We ran SevenNet-l3i5+D3(BJ) (machine-learned potential) on SeO₂ (selenium(IV) oxide) (P4₁2₁2, No. 92) and found that its conventional cell volume (12 atoms) is 179.5 Å³. We ran r2SCAN meta-GGA on tetragonal Pt₂LaGe₂ and found that its cell volume is 194.5 Å³ and its number of atoms in the cell is 10. We ran GGA-PBEsol on Li8ZrO6 (R-3) and found that its unit cell volume (hexagonal axes, 45 atoms) is 397.8 Å³ and its volume per atom is 8.839 Å³. We ran SevenNet-l3i5 (machine-learned potential) on GaAl3BSb5 (R3m) and found that its cell volume V (hexagonal axes, Z = 3) is 826.0 Å³. We ran r2SCAN meta-GGA on NiThP₂ (P2₁/m, No. 11) and found that its volume of the unit cell is 143.5 Å³ and its number of formula units Z is 2. When CsNiCl3-type caesium cadmium bromide is calculated with r2SCAN+rVV10, the conventional cell volume (10 atoms) is 336.2 Å³. When Ga₅As₄Sb (I-4m2, No. 119) is calculated with optB88-vdW, the unit cell volume is 508.4 Å³ and the number of formula units Z is 2. We ran GGA-PBEsol on AuCaGe (P-62m, No. 189) and found that its cell volume V is 182.9 Å³, its number of formula units Z is 3 and its volume per atom is 20.32 Å³. We ran GGA-PBE on AuTlSe (Cmcm, No. 63) and found that its cell volume V is 376.9 Å³ and its number of atoms in the cell is 12. When ZrLi₂Rb₂Se₄ (C222, No. 21) is calculated with HSE06 hybrid DFT, the unit cell volume is 550.5 Å³ and the number of formula units Z is 2. When AlNbTiN (P-6m2, No. 187) is calculated with r2SCAN+SOC, the cell volume (8 atoms) is 108.5 Å³. We ran DFT-LDA on MgIn2 (I4/mmm) and found that its cell volume is 134.4 Å³, its number of atoms in the cell is 6 and its volume per atom is 22.39 Å³.